First-principles data

revTPSS predicts that cubic PbHfO3 (Pm-3m) has a volume of the unit cell (5 atoms) of 70.28 Å³ and a volume per atom of 14.06 Å³. TPSS gives HfWO5 (Pmn21) a cell volume V of 202.8 Å³ and a number of formula units Z of 2. DFT-r2SCAN gives Sc5Pt2Te2 (Cmce) a unit-cell volume (36 atoms) of 809.3 Å³. DFT-PBEsol gives SrO (P63/mmc) a cell volume of 79.38 Å³, a number of formula units Z of 2 and a volume per atom of 19.84 Å³.